DFT results

| Crystal | Space group | System | Method | Remark | Formation energy from the elements [eV/atom] | experiment |
|---|---|---|---|---|---|---|
| BaSc2OF6 | P4/mbm | - | r2SCAN | - | -4.02 | - |
| mercury titanate | C2/m, No. 12 | - | r2SCAN | - | -2.14 | - |
| MnBe2B2 | I4/mmm, No. 139 | - | r2SCAN | - | -0.15 | - |
| lithium manganese arsenate | I-4, No. 82 | - | PBEsol | doubtful: it includes the strain energy of another functional's geometry | -1.49 | - |
| Li2TaSbO6 | P2/c, No. 13 | - | r2SCAN | - | -2.38 | - |
| cubic perovskite BaMoO3 | Pm-3m, No. 221 | - | r2SCAN | - | -2.64 | formation enthalpy = -289 kcal/mol, or -2.506 eV/atom (298 K) |
| CaSiP2 | I-42d | - | r2SCAN | - | -0.80 | - |
| ytterbium(II) chloride | Fm-3m, No. 225 | - | r2SCAN+rVV10 | - | -2.65 | YbCl2 (Pbca): formation enthalpy = -191.1 kcal/mol (298 K) |
| TiNi6Ga | P4/mmm, No. 123 | - | r2SCAN | - | -0.38 | - |
| CeYB8 | Cmmm, No. 65 | - | r2SCAN | - | -0.66 | - |
| Pd2Hg | I4/mmm, No. 139 | - | r2SCAN+rVV10 | - | -0.19 | - |
| CuHgSbSe3 | Cmc2_1, No. 36 | - | r2SCAN+rVV10 | - | -0.18 | - |
| CaN8 | Im-3m, No. 229 | - | r2SCAN | - | -0.19 | - |
| sodium aluminate | I-42d, No. 122 | - | r2SCAN | - | -2.80 | NaAlO2 (Pna21): formation enthalpy = -1133.1 kJ/mol (298 K) |
| BaCo2O4 | Cmc2_1, No. 36 | - | HSE06 | - | -1.79 | - |
| LaPd2As2 | I4/mmm | - | r2SCAN+SOC | doubtful: it includes the strain energy of another functional's geometry | -1.00 | - |
| RbCaFe4As4 | P4/mmm, No. 123 | - | r2SCAN | - | -0.47 | - |
| Ni2ZrN2 | P-3m1 | - | r2SCAN | - | -0.56 | - |
| Ca19CrS20 | Aem2, No. 39 | - | r2SCAN | - | -2.36 | - |
| Li2Y2MoO5 | P-1 | - | r2SCAN | - | -2.63 | - |
| InAl2NAs2 | I-4m2 | - | rSCAN | - | -0.50 | - |
| RbKTe | F-43m, No. 216 | - | PBE | - | -1.01 | - |
| BaCa2F6 | Immm, No. 71 | - | r2SCAN | - | -4.17 | - |
| Tl3ScF6 | Imm2 | - | r2SCAN | - | -2.83 | - |
| RbAlGeO4 | Pna2_1, No. 33 | - | r2SCAN | - | -2.47 | - |
| AuPd2In | P-3m1, No. 164 | - | r2SCAN | - | -0.25 | - |
| BaZr2S3 | P-3m1, No. 164 | - | r2SCAN+rVV10 | - | -1.85 | - |
| europium polonide | Fm-3m, No. 225 | - | r2SCAN+rVV10 | - | -1.68 | - |
| CsMnFeAs2 | P4_2/mmc, No. 131 | - | r2SCAN | - | -0.53 | - |
| half-Heusler HfRhSb | - | - | rev-vdW-DF2 | - | -0.91 | - |
| NaInSe2 | I-42d | - | r2SCANh | - | -1.04 | - |
| NaYThS4 | I2_12_12_1, No. 24 | spin-unpolarized | r2SCAN | - | -2.15 | - |